compound & symmetry & theory & result \\
\hline
In8Si3GeO4 & C2 & PBEsol & conventional cell volume 677.9 Å³; number of formula units Z 2; volume per atom 21.18 Å³ \\
MoAl2 & P6/mmm & r2SCAN+SOC & volume of the unit cell (3 atoms) 44.88 Å³; volume per atom 14.96 Å³ \\
CsScTe₂ & R3̄m & r2SCAN+D3(BJ) & unit cell volume (hexagonal axes) 425.6 Å³; number of atoms in the cell 12; volume per atom 35.46 Å³ \\
PtPdGeSi & Pmn21 & PET-OMat-S (machine-learned potential) & cell volume V 127.7 Å³; number of atoms in the cell 8 \\